Cu2GeO2 (C2/c) | GGA-PBEsol | cell volume V (Z = 4): 247.6 Å³
SnLi2F6 (P321) | MACE-MPA-0 (machine-learned potential) | cell volume V (Z = 3): 331.6 Å³
Sn2Ta (Fddd) | r²SCAN | cell volume V (Z = 16): 1073 Å³
CuAlF4 (Cmmm) | SevenNet-l3i5 (machine-learned potential) (remark: doubtful: it relaxed to a cell whose proportions differ from the given one's by over 8%) | cell volume V: 150.1 Å³ | number of atoms in the cell: 12
alpha-PbO (P4/nmm) | LDA | cell volume V (4 atoms): 75.77 Å³
GeSc2SeTe3 (Imm2) | GGA-PBE | cell volume V: 392.4 Å³ | number of formula units Z: 2
VBa2S4 (P21/m) | r²SCAN | cell volume V: 389.9 Å³ | number of formula units Z: 2 | volume per atom: 27.85 Å³
Zr2GeO6 (P21/c) | r²SCAN | cell volume V (36 atoms): 391.7 Å³
PbSiF6 (R-3m) | r²SCAN | cell volume V (hexagonal axes): 289.2 Å³ | number of atoms in the cell: 24
FeTe (Fm-3m) | SCAN (remark: not the ground state; doubtful) | cell volume V: 166.0 Å³ | number of atoms in the cell: 8 | volume per atom: 20.75 Å³
BePdLu (P63/mmc) | r²SCAN | cell volume V: 102.8 Å³ | number of atoms in the cell: 6 | volume per atom: 17.13 Å³
CuNaS (P-6m2) | LDA | cell volume V: 51.03 Å³ | number of formula units Z: 1
PtSi2 (Fm-3m) | GGA-PBEsol | cell volume V (12 atoms): 191.0 Å³
Si3Ge5 (P-43m) | GFN1-xTB (tight binding) | cell volume V: 187.4 Å³ | number of formula units Z: 1
TiYN (C2) | r²SCAN | cell volume V: 2568 Å³ | number of formula units Z: 52 | volume per atom: 16.46 Å³
CuCo (P-6m2) | GGA-PBEsol | cell volume V: 21.73 Å³ | number of formula units Z: 1
CoRu (P-3m1) | SevenNet-l3i5 (machine-learned potential) | cell volume V: 51.27 Å³ | number of atoms in the cell: 4
MnNiBi2O6 (P21/c) | r²SCAN | cell volume V: 230.0 Å³ | number of atoms in the cell: 20
BaAl2Te4 (P2/m) | r²SCAN+rVV10 | cell volume V: 987.8 Å³ | number of formula units Z: 4 | volume per atom: 35.28 Å³
SrAu2GeSn (Imm2) | PET-OMat-S (machine-learned potential) | cell volume V: 240.4 Å³ | number of atoms in the cell: 10
Li2Ge2Se5 (Cmc21) | r²SCAN | cell volume V: 914.4 Å³ | number of formula units Z: 4 | volume per atom: 25.40 Å³
Pb2NiPuO8 (Cmmm) | r²SCAN+U | cell volume V (24 atoms): 323.0 Å³ | volume per atom: 13.46 Å³
Cu3AgIr (Cm) | SOGGA11 | cell volume V (Z = 2): 141.0 Å³ | volume per atom: 14.10 Å³
MnSeO3 (Pnma) | r²SCAN+U+rVV10 | cell volume V: 244.4 Å³ | number of atoms in the cell: 20